Calculated properties

Within GGA-PBEsol, TaIrCuIn (space group #216) is found to have a volume of the unit cell of 251.0 Å³ and a number of formula units Z of 4.
Within PET-OMAD-S (machine-learned potential), ordered W0.375Mo0.625 (space group #229) is found to have a volume of the unit cell (16 atoms) of 247.5 Å³.
Within GGA-PBEsol, Fr4ZrTe4 (space group #42) is found to have a volume of the unit cell of 1847 Å³, a number of formula units Z of 4 and a volume per atom of 51.30 Å³.
MgCu2TiTe4 (space group I-42m) was studied in r²SCAN, where its volume of the unit cell equals 459.7 Å³, its number of formula units Z equals 2 and its volume per atom equals 28.73 Å³.